Simulation summary

intermetallic TiV$_4$Mo$_3$ [P4/mmm, no. 123]
functional: r2SCAN
orbital-resolved DOS at E$_F$ for Ti 3d (eV⁻¹ per Ti atom): 1.06
orbital-resolved DOS at E$_F$ for V 3d (eV⁻¹ per V atom): 0.97
orbital-resolved DOS at E$_F$ for Mo 4d (eV⁻¹ per Mo atom): 0.49

ordered ZnTe$_{0.25}$Se$_{0.75}$ [R3m, no. 160], electron transport
functional: HSE06 + SOC
peak relaxation-time-normalized power factor at room temperature: 1.5 ×10¹⁰ W/(m K² s)
peak relaxation-time-normalized power factor at 600 K: 4.0 ×10¹⁰ W/(m K² s)
peak relaxation-time-normalized power factor at 900 K: 7.3 ×10¹⁰ W/(m K² s)

Ti2Si2O7 [C2/m], (001) surface, ending in O over Si, from the bulk band edges
functional: r²SCAN+U
surface electron affinity (EA): 7.66 eV

HP2-SiS2 [P21/c], P on S's site, site 4e at 0.41 0.14 0.58, in the growth that favours it most
functional: r²SCAN with HSE06 band edges
ΔE$_f$(q = +1) with the Fermi energy at the VBM: 0.49 eV
ΔE$_f$(q = 0) with the Fermi energy at the VBM: 1.20 eV
ΔE$_f$(q = -1) with the Fermi energy at the VBM: 3.41 eV